Computed values

Calculations on cubic Y4RhGa12 intermetallic in #229 with r2SCAN meta-GGA yield a density of 6.86 g/cm3, an energy above the lowest-energy combination of other phases of 14 meV per atom, a cohesion energy of 3.96 eV atom⁻¹ and an electronic density of states at the Fermi level N(EF) of 0.27 per eV per atom.
Calculations on L-SbOF in Pnma with HSE06 hybrid DFT yield a calculated smallest valence-to-conduction band separation at the same k-point of 4.54 eV.